Computed values

Task: estimate the r²SCAN+rVV10 result for C15H13NO7S [P-1, triclinic].
Answer: electron effective mass at 3° from the a axis 5.4 m_e and effective mass of electrons at an angle of 17° to [1−1−1] 50 m_e

Task: estimate the r²SCAN+rVV10 result for C14H16N2O6Zn [P-1, triclinic].
Answer: electron effective mass at 22° from the a axis 0.94 m_e, effective mass of electrons at an angle of 17° to [111] 2.2 m_e and electron effective mass at 28° from the b axis 5.8 m_e

Task: estimate the r²SCAN+rVV10 result for C15H15F3N2O2S [P-1, triclinic].
Answer: effective mass of electrons at an angle of 18° to [1−10] 3.3 m_e, effective mass of electrons at an angle of 8° to [110] 4.9 m_e and electron effective mass at 10° from the normal to the ab plane 15 m_e

Task: estimate the r²SCAN+rVV10 result for MoRb2Se4 [Pnma, orthorhombic].
Answer: electron effective mass along b 0.62 m_e, effective mass of electrons along the crystallographic c axis 1.3 m_e and electron effective mass along a 1.6 m_e

Task: estimate the r2SCAN result for ordered Sc0.25Ga0.75N [Cm, monoclinic].
Answer: electron effective mass along b 0.21 m_e, electron effective mass perpendicular to the ab plane 0.22 m_e and electron effective mass along a 0.26 m_e

Task: estimate the r²SCAN+rVV10 result for C12H20MnN6O8S2 [C2/m, monoclinic].
Answer: conduction-band effective mass at 6° from the c axis 2.7 m_e, electron effective mass along b 6.2 m_e and effective mass of conduction electrons along a direction inclined 6° to the reciprocal lattice vector a* 10 m_e

Task: estimate the r²SCAN+rVV10 result for C17H18N2O2 [P-1].
Answer: electron effective mass at 9° from the a axis 0.80 m_e, conduction-band effective mass at 15° from the c axis 4.2 m_e and effective mass of electrons normal to the (010) plane 11 m_e

Q: What does r2SCAN give for LaS3H3 [P63/m, hexagonal]?
A: The effective mass of conduction electrons within the a–b plane is 1.2 m_e and the effective mass of electrons along the crystallographic c axis is 1.2 m_e.

Task: estimate the r²SCAN+rVV10 result for Sn3BF9 [P21/c, monoclinic].
Answer: conduction-band effective mass along the [101] axis 1.4 m_e, electron effective mass along b 2.1 m_e and effective mass of electrons at an angle of 3° to [10−1] 4.0 m_e

Task: estimate the r²SCAN+rVV10 result for Na2KSbSe4 [I-42m, tetragonal].
Answer: effective mass of conduction electrons within the a–b plane 0.80 m_e and effective mass of electrons along the crystallographic c axis 0.66 m_e

Q: What does r2SCAN give for Al3Ca3SbSi2O14 [P321, trigonal]?
A: The effective mass of conduction electrons within the a–b plane is 0.54 m_e and the effective mass of electrons along the crystallographic c axis is 0.54 m_e.

Task: estimate the r²SCAN+rVV10 result for SnZnTl2Cl6 [P1, triclinic].
Answer: effective mass of electrons at an angle of 15° to [011] 0.53 m_e, electron effective mass at 9° from the a axis 0.74 m_e and effective mass of electrons at an angle of 12° to [01−1] 3.1 m_e

Q: What does r²SCAN+rVV10 give for MgCaBaSb2 [Cmc21, orthorhombic]?
A: The electron effective mass along a is 0.15 m_e, the effective mass of electrons along the crystallographic c axis is 0.66 m_e and the electron effective mass along b is 0.85 m_e.

Task: estimate the r²SCAN+rVV10 result for SeS2 (selenium disulfide) [P1, triclinic].
Answer: conduction-band effective mass at 11° from the c axis 0.52 m_e, electron effective mass at 17° from the b axis 3.4 m_e and effective mass of conduction electrons along a direction inclined 13° to the reciprocal lattice vector a* 8.9 m_e

Q: What does r2SCAN give for Mo4Nd2O15 [P-1, triclinic]?
A: The conduction-band effective mass at 9° from the c axis is 14 m_e and the effective mass of conduction electrons along a direction inclined 13° to the reciprocal lattice vector a* is 32 m_e.

Q: What does r2SCAN give for SnZnSi2O6 [C2/c, monoclinic]?
A: The conduction-band effective mass at 19° from the c axis is 0.91 m_e, the effective mass of conduction electrons along a direction inclined 19° to the reciprocal lattice vector a* is 2.1 m_e and the electron effective mass along b is 2.1 m_e.

Q: What does r2SCAN give for calcium oxyapatite (Ca10O25P6)?
A: The effective mass of conduction electrons within the a–b plane is 1.2 m_e and the effective mass of electrons along the crystallographic c axis is 0.98 m_e.

Task: estimate the r²SCAN+U result for TaCoBaO5 [C2/c, monoclinic].
Answer: effective mass of electrons at an angle of 15° to [10−1] 15 m_e, electron effective mass along b 21 m_e and effective mass of electrons at an angle of 10° to [101] 32 m_e

Q: What does r2SCAN give for LiBaPO4 (lithium barium phosphate) [P31c, trigonal]?
A: The effective mass of conduction electrons within the a–b plane is 0.55 m_e and the effective mass of electrons along the crystallographic c axis is 0.69 m_e.

Q: What does r²SCAN+rVV10 give for ordered HfSe0.5S1.5 [P-3m1, trigonal]?
A: The effective mass of conduction electrons within the a–b plane is 0.46 m_e and the effective mass of electrons along the crystallographic c axis is 1.5 m_e.

Task: estimate the r2SCAN result for Al3HoC3 [P63/mmc, hexagonal].
Answer: effective mass of conduction electrons within the a–b plane 0.25 m_e and effective mass of electrons along the crystallographic c axis 0.59 m_e

Task: estimate the r²SCAN+U result for Mn3(PO4)2 (manganese(II) orthophosphate) [P-1, triclinic].
Answer: electron effective mass at 6° from the b axis 0.54 m_e, effective mass of conduction electrons along a direction inclined 14° to the reciprocal lattice vector a* 0.57 m_e and electron effective mass at 15° from the normal to the ab plane 0.60 m_e

Task: estimate the r²SCAN+U result for NiLa2O4 [P42/ncm, tetragonal].
Answer: effective mass of conduction electrons within the a–b plane 0.73 m_e and effective mass of electrons along the crystallographic c axis 1.3 m_e

Task: estimate the r²SCAN+U+rVV10 result for CrCaKBr6 [P-31c, trigonal].
Answer: effective mass of conduction electrons within the a–b plane 19 m_e and effective mass of electrons along the crystallographic c axis 35 m_e

Task: estimate the r²SCAN+U result for CrGaCuO4 [P4122, tetragonal].
Answer: effective mass of conduction electrons within the a–b plane 6.0 m_e and effective mass of electrons along the crystallographic c axis 4.8 m_e

Task: estimate the r²SCAN+rVV10 result for PaIn2Br6 [P21/c, monoclinic].
Answer: effective mass of electrons at an angle of 11° to [10−1] 18 m_e, effective mass of electrons at an angle of 24° to [101] 20 m_e and electron effective mass along b 20 m_e

Q: What does r²SCAN+rVV10 give for AlPSe2S2 [P1]?
A: The electron effective mass at 16° from the normal to the ab plane is 0.51 m_e, the electron effective mass at 6° from the a axis is 0.87 m_e and the electron effective mass at 16° from the b axis is 0.92 m_e.

Q: What does r2SCAN give for GaCa3As3 [Pnma, orthorhombic]?
A: The electron effective mass along b is 0.14 m_e, the electron effective mass along a is 0.58 m_e and the effective mass of electrons along the crystallographic c axis is 2.6 m_e.

Q: What does r²SCAN+rVV10 give for AsPSe3 [Ima2, orthorhombic]?
A: The effective mass of electrons along the crystallographic c axis is 0.69 m_e, the electron effective mass along a is 0.84 m_e and the electron effective mass along b is 12 m_e.

Task: estimate the r²SCAN+rVV10 result for Tl3At2Br [Immm, orthorhombic].
Answer: electron effective mass along a 0.28 m_e, effective mass of electrons along the crystallographic c axis 0.28 m_e and electron effective mass along b 0.33 m_e

Task: estimate the r²SCAN+rVV10 result for Zn3AsBr3 [Pm].
Answer: electron effective mass along b 0.21 m_e, effective mass of electrons at an angle of 16° to [101] 0.23 m_e and effective mass of electrons at an angle of 18° to [10−1] 0.24 m_e

Task: estimate the r2SCAN result for Ag2TcF6 [P42/mnm].
Answer: effective mass of conduction electrons within the a–b plane 7.5 m_e and effective mass of electrons along the crystallographic c axis 2.7 m_e